Simulation summary

Calculations on HfVSi₂O₇ (C2) with r2SCAN+U yield an isochoric specific heat at 298 K of 0.462 J/(g K).
Calculations on Pb₂CdBr₆ (P3̄) with r2SCAN+rVV10 yield an isochoric specific heat at 298 K of 0.219 J/(g K).
Calculations on KCa(CO3)F (P-6m2) with r2SCAN yield an isochoric specific heat at 298 K of 0.803 J/(g K).
With r2SCAN+rVV10, we obtain for C₄H₇NO₄ (P2₁) an isochoric specific heat at 298 K of 1.09 J/(g K).
With r2SCAN, we obtain for KYSiS₄ (P2₁) an isochoric specific heat at 298 K of 0.541 J/(g K).
With r2SCAN, we obtain for YCuS2 (Pnma) an isochoric specific heat at 298 K of 0.426 J/(g K).
With r2SCAN, we obtain for Li₂ZrN₂ (P3̄m1) an isochoric specific heat at 298 K of 0.666 J/(g K).
With r2SCAN+rVV10, we obtain for Li₂C₂O₂N₈·4H₂O (P1̄) an isochoric specific heat at 298 K of 1.25 J/(g K).
With r2SCAN, we obtain for YWN₃ (Pm) an isochoric specific heat at 298 K of 0.288 J/(g K).
Calculations on CrSn(PO₄)₂ (P2₁/m) with r2SCAN+U yield an isochoric specific heat at 298 K of 0.544 J/(g K).
Calculations on SrBiVO5 (P-1) with r2SCAN yield an isochoric specific heat at 298 K of 0.365 J/(g K).
With r2SCAN+U, we obtain for orthorhombic Ni₃(AsO₄)₂ an isochoric specific heat at 298 K of 0.519 J/(g K).
Calculations on MgBeS2 (Cm) with r2SCAN yield an isochoric specific heat at 298 K of 0.833 J/(g K).
With r2SCAN+rVV10, we obtain for CsOH·3H₂O (P2₁/c) an isochoric specific heat at 298 K of 0.687 J/(g K).